Computed values

Crystal & Space group & Method & Remark & Net moment per formula unit [μB] \\
\hline
orthorhombic CoK$_2$O$_3$ & No. 63 & r2SCAN+U & - & 0.00 \\
orthorhombic Ir$_3$Co & No. 47 & GGA-PBEsol & other calculations of this phase find no net moment & 1.23 \\
trigonal MgTlLi$_2$SbSe$_4$ & No. 156 & r2SCAN+rVV10 & - & 0.00 \\
trigonal Zr$_2$Te$_7$ & No. 162 & r2SCAN+rVV10 & - & 0.00 \\
monoclinic UCrKO$_6$ & No. 14 & r2SCAN+U & - & 0.00 \\
orthorhombic VFeF$_7$ & No. 74 & r2SCAN+U & - & 0.00 \\
NiIrS4 & P21/c & r²SCAN & - & 0.00 \\
hexagonal MoNS & No. 194 & r2SCAN+rVV10 & - & 0.00 \\